DFT results

TaNbCuAl<sub>3</sub> in R3m / HSE06 hybrid DFT / unit cell volume (hexagonal axes) 269.6 Å³ / number of atoms in the cell 18 / volume per atom 14.98 Å³
KTaB<sub>2</sub>O<sub>6</sub> in Pmn2<sub>1</sub> / r²SCAN+rVV10 / unit cell volume 264.0 Å³ / number of atoms in the cell 20